Calculated properties

[r2SCAN+U] triclinic V4O5F7 (P1): B/G = 0.70, longitudinal speed of sound = 5.15 km s⁻¹, transverse sound velocity = 3.61 km s⁻¹, average sound velocity = 3.92 km s⁻¹, Debye temperature (Θ_D) = 505 K, κ_min = 1.3 W m-1 K-1
[DFT (r2SCAN)] monoclinic scandium hafnium tantalum nitride Sc3Hf2TaN6 (C2/m) (remark: metallic, and in good metals electrons carry most of the heat): B/G = 1.40, longitudinal speed of sound = 7.31 km s⁻¹, transverse sound velocity = 4.42 km s⁻¹, average sound velocity = 4.88 km s⁻¹, Debye temperature (Θ_D) = 649 K, κ_min = 1.8 W m-1 K-1
[DFT (r2SCAN)] monoclinic La6CN3F2 (C2/m) (remark: metallic, and in good metals electrons carry most of the heat): B/G = 1.89, longitudinal speed of sound = 5.01 km s⁻¹, transverse sound velocity = 2.79 km s⁻¹, average sound velocity = 3.11 km s⁻¹, Debye temperature (Θ_D) = 348 K, κ_min = 0.84 W m-1 K-1
[DFT (r2SCAN)] tetragonal intermetallic YScMg14 (P4/mmm) (remark: metallic, and in good metals electrons carry most of the heat): B/G = 1.53, longitudinal speed of sound = 6.05 km s⁻¹, transverse sound velocity = 3.57 km s⁻¹, average sound velocity = 3.96 km s⁻¹, Debye temperature (Θ_D) = 413 K, κ_min = 0.90 W m-1 K-1
[r2SCAN+rVV10] Ba2HgS5 (Pnma): B/G = 2.00, longitudinal speed of sound = 3.58 km s⁻¹, transverse sound velocity = 1.96 km s⁻¹, average sound velocity = 2.18 km s⁻¹, Debye temperature (Θ_D) = 216 K, κ_min = 0.46 W m-1 K-1
[DFT (r2SCAN)] La2Pd5Ag (I4/mmm) (remark: metallic, and in good metals electrons carry most of the heat): B/G = 2.45, longitudinal speed of sound = 4.14 km s⁻¹, transverse sound velocity = 2.13 km s⁻¹, average sound velocity = 2.38 km s⁻¹, Debye temperature (Θ_D) = 266 K, κ_min = 0.66 W m-1 K-1
[DFT (r2SCAN)] tetragonal Ag2GaBO4 (I-4): B/G = 4.53, longitudinal speed of sound = 5.45 km s⁻¹, transverse sound velocity = 2.25 km s⁻¹, average sound velocity = 2.55 km s⁻¹, Debye temperature (Θ_D) = 338 K, κ_min = 1.1 W m-1 K-1
[DFT (r2SCAN)] Rh2CuAl (Fm-3m) (remark: metallic, and in good metals electrons carry most of the heat): B/G = 2.34, longitudinal speed of sound = 5.95 km s⁻¹, transverse sound velocity = 3.11 km s⁻¹, average sound velocity = 3.48 km s⁻¹, Debye temperature (Θ_D) = 441 K, κ_min = 1.2 W m-1 K-1
[DFT (r2SCAN)] tetragonal intermetallic La5Ag (P4/mmm) (remark: metallic, and in good metals electrons carry most of the heat): B/G = 1.83, longitudinal speed of sound = 2.87 km s⁻¹, transverse sound velocity = 1.62 km s⁻¹, average sound velocity = 1.80 km s⁻¹, Debye temperature (Θ_D) = 164 K, κ_min = 0.32 W m-1 K-1
[r2SCAN+rVV10] tetragonal calcium tin telluride CaSn3Te4 (I4/mmm): B/G = 1.66, longitudinal speed of sound = 3.74 km s⁻¹, transverse sound velocity = 2.16 km s⁻¹, average sound velocity = 2.40 km s⁻¹, Debye temperature (Θ_D) = 225 K, κ_min = 0.45 W m-1 K-1
[DFT (r2SCAN)] La2Mn3CuGe4 (P-4m2) (remark: metallic, and in good metals electrons carry most of the heat): B/G = 1.52, longitudinal speed of sound = 4.80 km s⁻¹, transverse sound velocity = 2.85 km s⁻¹, average sound velocity = 3.15 km s⁻¹, Debye temperature (Θ_D) = 350 K, κ_min = 0.81 W m-1 K-1
[DFT (r2SCAN)] orthorhombic hafnium chromium germanide HfCr6Ge6 (Amm2) (remark: metallic, and in good metals electrons carry most of the heat): B/G = 1.02, longitudinal speed of sound = 5.13 km s⁻¹, transverse sound velocity = 3.34 km s⁻¹, average sound velocity = 3.66 km s⁻¹, Debye temperature (Θ_D) = 443 K, κ_min = 1.1 W m-1 K-1
[DFT (r2SCAN)] Ca2Pd2Ge3 (Cmcm) (remark: metallic, and in good metals electrons carry most of the heat): B/G = 1.80, longitudinal speed of sound = 4.95 km s⁻¹, transverse sound velocity = 2.80 km s⁻¹, average sound velocity = 3.11 km s⁻¹, Debye temperature (Θ_D) = 343 K, κ_min = 0.81 W m-1 K-1
[DFT (r2SCAN)] V4Ir5Al (P4/mmm) (remark: metallic, and in good metals electrons carry most of the heat): B/G = 1.86, longitudinal speed of sound = 5.65 km s⁻¹, transverse sound velocity = 3.16 km s⁻¹, average sound velocity = 3.52 km s⁻¹, Debye temperature (Θ_D) = 438 K, κ_min = 1.2 W m-1 K-1
[DFT (r2SCAN)] cubic intermetallic TiNiZnAl (F-43m) (remark: metallic, and in good metals electrons carry most of the heat): B/G = 2.44, longitudinal speed of sound = 6.15 km s⁻¹, transverse sound velocity = 3.16 km s⁻¹, average sound velocity = 3.54 km s⁻¹, Debye temperature (Θ_D) = 444 K, κ_min = 1.2 W m-1 K-1
[DFT (r2SCAN)] tetragonal ThAsS (P4/nmm) (remark: metallic, and in good metals electrons carry most of the heat): B/G = 1.97, longitudinal speed of sound = 4.56 km s⁻¹, transverse sound velocity = 2.51 km s⁻¹, average sound velocity = 2.80 km s⁻¹, Debye temperature (Θ_D) = 295 K, κ_min = 0.67 W m-1 K-1